Computed values

formula; symmetry; method; result
barium gold silicide (BaAu₂Si); I-42d; r2SCAN; "5p-projected electron count per Ba site in the occupied bands 6.0; occupied Ba 5p band center relative to the Fermi level -14.29 eV; 5d-projected electron count per Au site in the occupied bands 9.7; occupied Au 5d band center relative to the Fermi level -4.93 eV; 3p-projected electron count per Si site in the occupied bands 3.6; occupied Si 3p band center relative to the Fermi level -2.73 eV"
Sr₃PdBi₂ intermetallic; Pnma; r²SCAN+rVV10; "4d-projected electron count per Pd site in the occupied bands 9.6; centroid of the occupied Pd 4d PDOS (E_VBM = 0) -2.60 eV; 6s-projected electron count per Bi site in the occupied bands 1.8; centroid of the occupied Bi 6s PDOS (E_VBM = 0) -10.56 eV; 6p-projected electron count per Bi site in the occupied bands 4.7; centroid of the occupied Bi 6p PDOS (E_VBM = 0) -1.96 eV"